Computed values

Formula; Space group; Case; Functional; Remark; Result
MoRuNi2; C2/m; -; HSE06; -; density of states within about 0.4 eV of the Fermi level 0.581 states/eV per atom
Ba4PtN; C2/m; -; r²SCAN+rVV10; -; "shear modulus 5.6 GPa; Young's modulus 15.2 GPa; Poisson ratio 0.36; density 5.28 g/cm³; hydrostatic bulk modulus 17.2 GPa; universal anisotropy index 15"
KAuTe; P63/mmc; Pb substituting for Au, 12.5% Pb; HSE06; -; calculated gap between filled and empty levels 0.000 eV
yttrium oxide; R-3c; -; r²SCAN shifted to the HSE06 gap; -; "onset of direct absorption at 1 per μm 6.21 eV; calculated onset above band gap 0.16 eV; onset of direct absorption at 10 per μm 6.46 eV; direct absorption at 589 nm 0.00 per μm; efficiency of an ideal solar cell 0.5 μm thick by direct absorption 0.0 %"
TaRu3; Pmm2; -; r2SCAN; -; "density 13.75 g/cm³; mean distance to the nearest neighbour 2.686 Å; lattice constant a 2.855 Å; lattice constant b 4.371 Å; lattice constant c 4.684 Å; mean distance from the Ta site to its 12 nearest neighbours 2.750 Å"
chromium(III) fluoride; R-3; -; HSE06; -; calculated least direct gap 5.43 eV
LiMgAuSn; F-43m; -; HSE06 + spin-orbit coupling; -; "undoped Seebeck coefficient (300 K) 0 μV/K; undoped Seebeck coefficient (600 K) -1 μV/K; undoped Seebeck coefficient (900 K) -1 μV/K"
Ag3Sn; -; slab model of the (100) surface, t_film ≈ 9 Å, surface ∥ parent {11-20}_hex, Pd replacing the outermost Ag; N12; doubtful; density of states within about 0.2 eV of the Fermi level 0.372 states/eV per atom
Ca3Al2P4; C2/c; -; HSE06 + spin-orbit coupling; -; undoped Seebeck coefficient (best conducting, 900 K) 466 μV/K
LiCaP; Pnma; -; HSE06; -; calculated band gap 2.03 eV
YZn2In; Pmma; -; r2SCAN; -; "field gradient Vzz (Y) 0.70 ×10²¹ V/m²; field gradient's asymmetry (Y) 0.56; field gradient Vzz (In) -4.50 ×10²¹ V/m²; field gradient's asymmetry (In) 0.83; quadrupole coupling size (In) 83.9 MHz; highest NQR line (In) 13.2 MHz"
amorphous Si0.68Al0.32O1.08N0.51; -; -; HSE06; a learned potential made the glass; calculated gap with tail states 4.843 eV